Crystal	Symmetry	System	Method	Surface electron affinity (EA) [eV]	expt.
Cu(O<sub>2</sub>)F<sub>3</sub>	P2/m	(10-2) slab, terminated by a half layer of Cu over OF, from the bulk band edges	r2SCAN+rVV10	7.85	-
CuScSnSeS<sub>2</sub>	Cmcm	(010) slab, terminated by Sn over 2 S, from the bulk band edges	r2SCAN	3.74	-
orthorhombic Sc<sub>2</sub>Mo<sub>3</sub>O<sub>12</sub>	-	(010) slab, terminated by 4 O over Mo and 2 Mo, from the bulk band edges	r2SCAN	5.76	-
orthorhombic perovskite CaCrO<sub>3</sub>	-	(010) slab, terminated by CaO over O, from the bulk band edges	r2SCAN+U	2.89	-
distorted inverse spinel LiCuVO<sub>4</sub>	-	(123) slab, terminated by O over a half layer of Li, V, 2 O, O, O, LiCu<sub>2</sub> and O, from the bulk band edges	r2SCAN	6.05	-
Rb2AgCl3	Pnma	(101) surface, ending in Rb over Cl, Cl and Cl, from the bulk band edges	r2SCAN+rVV10	1.36	-
SnS	Cmc2<sub>1</sub>	(130) slab, terminated by S over Sn, from the bulk band edges	r2SCAN+rVV10	4.27	SnS (Pnma): surface electron affinity 3.65 eV (single crystal, 300 K, XPS and IPES)
SrV2O6	C2/c	(100) surface, ending in half a plane of O over O, V, half a plane of O and Sr, from the bulk band edges	HSE06	4.76	-
YZnSbO	P4/nmm	(100) surface, 4.0 Å film	r2SCAN	2.95	-
BaCa<sub>2</sub>P<sub>2</sub>	P-3m1	(10-11) slab, film thickness 7.2 Å	HSE06	1.42	-
Cu4SnP10	R3m	(11-20) surface, ending in half a plane of Cu2P6 over Cu2SnP4, from the bulk band edges	r2SCAN	5.04	-
LaSc<sub>3</sub>(BO<sub>3</sub>)<sub>4</sub>	C2/c	(10-2) slab, terminated by a half layer of B<sub>4</sub>O<sub>12</sub> over LaSc<sub>3</sub>, from the bulk band edges	HSE06	2.02	-
Zr(SeO<sub>3</sub>)<sub>2</sub>	P2<sub>1</sub>/c	(010) slab, terminated by O over O, from the bulk band edges	r2SCAN	2.76	-
ordered Ba<sub>0.75</sub>Sr<sub>0.25</sub>F<sub>2</sub>	I4/mmm	(102) slab, terminated by Ba<sub>3</sub>SrF<sub>8</sub> over Ba<sub>3</sub>SrF<sub>8</sub>, from the bulk band edges	r2SCAN	-0.13	-
Cu2MgSiS4	Pmn21	(010) surface, ending in 2 S over 2 Cu, from the bulk band edges	r2SCAN	3.03	-
LuNiO<sub>3</sub>	P2<sub>1</sub>/c	(001) slab, terminated by a half layer of O over Ni, from the bulk band edges	HSE06	5.26	-
C<sub>12</sub>H<sub>10</sub>MgO<sub>5</sub>S	C2/c	(021) slab, terminated by 2 H over a half layer of H<sub>2</sub>O<sub>2</sub> and C<sub>2</sub>HO, from the bulk band edges	r2SCAN+rVV10	2.43	-
LaPdSbO6	P-31c	(10-12) surface, ending in 2 O over 2 O and PdSb, from the bulk band edges	r2SCAN	4.71	-
Cu(OH)F	P2<sub>1</sub>/c	(11-1) slab, terminated by F over Cu, from the bulk band edges	HSE06	3.80	-
ordered Ba<sub>0.5</sub>Ca<sub>0.5</sub>O	Pnma	(102) slab, terminated by Ba over O, Ba and O, from the bulk band edges	HSE06	-0.18	-
Ca2PtO4	Pbam	(100) surface, ending in O over O and Ca, from the bulk band edges	r2SCAN	3.46	-
LuAlO<sub>3</sub>	Pnma	(001) slab, terminated by 2 O over O, from the bulk band edges	HSE06	-0.19	-
BaV2(P2O7)2	P-1	(010) surface, ending in half a plane of Ba over O, from the bulk band edges	HSE06	2.56	-
Mg(H<sub>2</sub>SO<sub>4</sub>)<sub>2</sub>(HSO<sub>4</sub>)<sub>2</sub>	P2<sub>1</sub>/c	(010) slab, terminated by 2 H (out of H<sub>2</sub>O) over O (out of H<sub>2</sub>O) and O, from the bulk band edges	r2SCAN+rVV10	1.45	-
SrWO<sub>4</sub>	Cmc2<sub>1</sub>	(010) slab, film thickness 14.5 Å	r2SCAN	3.96	-
CsTiF<sub>4</sub>	P4/nmm	(100) slab, terminated by F over TiF, from the bulk band edges	HSE06	2.32	-
ordered AgIn<sub>0.5</sub>Al<sub>0.5</sub>Se<sub>2</sub>	I-4	(102) slab, terminated by Se over Ag<sub>2</sub>InAlSe<sub>2</sub>, from the bulk band edges	HSE06	4.62	-
Sr3Al4O9	P-1	(010) surface, ending in O over Al, from the bulk band edges	HSE06	1.83	-
B8 BaO	-	(10-10) slab, film thickness 6.5 Å	HSE06	0.68	BaO (Fm-3m): surface electron affinity 0.57 eV
beta-BaP<sub>2</sub>O<sub>6</sub>	-	(011) slab, terminated by BaO over PO<sub>2</sub>, from the bulk band edges	HSE06	-0.28	-
InGa<sub>2</sub>Te<sub>3</sub>	Cm	two-dimensional (2D) nanosheet, 2 monolayers	HSE06+D3(BJ)	3.45	-
GaAlO<sub>3</sub>	R32	(10-11) slab, terminated by O over Ga, O and Ga, from the bulk band edges	HSE06	3.13	-